DFT results

formula & symmetry & case & method & remark & result \\
\hline
zinc-blende InP & - & pair made of phosphorus-site sulfur and a vacant phosphorus site & HSE & the host may rearrange around S_P–v_P(0) & net spin moment (charge 0) 0 μB \\
rutile SnO$_2$ & P4$_2$/mnm, No. 136 & tin-site niobium & HSE & - & net spin moment (charge +1) 0 μB \\
zinc-blende GaAs & F-43m & Se on As's site next to Te on As's site & HSE & - & net spin moment (charge +2) 0 μB \\
monoclinic ZrO$_2$ & - & pair made of zirconium-site germanium and an interstitial fluorine atom & HSE & Ge_Zr–F_i(+2) can rearrange into a lower defect; Ge_Zr–F_i can rearrange into a lower defect; the host may rearrange around Ge_Zr–F_i(+2); another spin is within 0.1 eV & net spin moment (charge +2) 1 μB \\
zircon (ZrSiO$_4$) & - & pair made of zirconium-site lanthanum and oxygen-site nitrogen & HSE & La_Zr–N_O(+3) may not be converged; the host may rearrange around La_Zr–N_O(+3) & net spin moment (charge +3) 1 μB \\
wurtzite ZnO & - & pair made of zinc-site lithium and oxygen-site nitrogen & HSE & the host may rearrange around Li_Zn–N_O(+4) & net spin moment (charge +4) 0 μB \\
4H-SiC & P63mc & vacancy of Si next to interstitial O & HSE & v_Si–O_i can rearrange into a lower defect & net spin moment (charge +1) 1 μB; net spin moment (charge -1) 1 μB \\
cubic Sc2O3 & Ia-3 & Al on Sc's site next to interstitial H & HSE & Al_Sc–H_i(-1) is lower with its parts further apart & net spin moment (charge -1) 0 μB \\
ordered Hf$_{0.5}$Zr$_{0.5}$O$_2$ & Pc, No. 7 & pair made of zirconium-site aluminum and hafnium-site yttrium, long-range-ordered alloy & HSE & the host may rearrange around Al_Zr–Y_Hf(+1) & net spin moment (charge +1) 1 μB \\
wurtzite GaN & P6$_3$mc, No. 186 & pair made of gallium-site beryllium and nitrogen-site fluorine & HSE & - & net spin moment (charge +1) 0 μB; net spin moment (charge -1) 0 μB \\
C & Fd-3m & P on C's site next to interstitial H & HSE & - & net spin moment (charge +1) 1 μB; net spin moment (charge 0) 0 μB \\
InGaZnO$_4$ & P2/m, No. 10 & pair made of zinc-site aluminum and a vacant zinc site, long-range-ordered alloy & HSE & - & net spin moment (charge -1) 0 μB \\
alpha-Ge & - & pair made of a boron substitutional and the vacancy & HSE & another spin is within 0.1 eV & net spin moment (charge -1) 0 μB \\
rhombohedral LaAlO3 & R-3c & F on O's site next to Mg on Al's site & HSE & a level of F_O–Mg_Al may be missing & net spin moment (charge +2) 2 μB; net spin moment (charge +1) 1 μB; net spin moment (charge 0) 0 μB \\
α-Al2O3 & R-3c & Zn on Al's site next to Zn on Al's site & HSE & another spin is within 0.1 eV & net spin moment (charge +2) 4 μB; net spin moment (charge +1) 3 μB \\